According to PET-OMat-S (machine-learned potential), scandium aluminum phosphide (Sc2AlP3) (No. 187) has a conventional cell volume (Z = 1) of 109.6 Å³.

At the DFT (r2SCAN) level, copper niobium oxide (Cu5NbO4) (No. 13) shows a conventional cell volume of 239.6 Å³ and a number of formula units Z of 2.

According to SevenNet-l3i5 (machine-learned potential), SnPbSi2O8 (No. 47) has a conventional cell volume of 131.2 Å³ and a number of formula units Z of 1.

According to DFT (PBEsol), 3C-silicon carbide has a conventional cell volume of 82.69 Å³ and a number of atoms in the cell of 8.

At the rVV10 level, silver iridium bromide (Ag2IrBr6) (No. 148) shows a conventional cell volume (hexagonal axes) of 717.5 Å³ and a number of formula units Z of 3.

According to DFT (LDA), SiGeO4 (No. 20) has a conventional cell volume (24 atoms) of 324.6 Å³ and a volume per atom of 13.52 Å³.

According to DFT (PBEsol), the Zr-Ti-Re compound Zr3TiRe8 (No. 156) has a conventional cell volume (12 atoms) of 201.5 Å³ and a volume per atom of 16.79 Å³.

According to MACE-MPA-0 (machine-learned potential), SnGeO4 (No. 65) has a conventional cell volume of 133.5 Å³ and a number of formula units Z of 2.